Computed values

[DFT-r2SCAN] monoclinic Ni3Pt2B2 (C2/m, #12), at 4.5 GPa: longest Pt bond length in the first coordination shell = 2.215 Å, volume strain εV = -1.749 %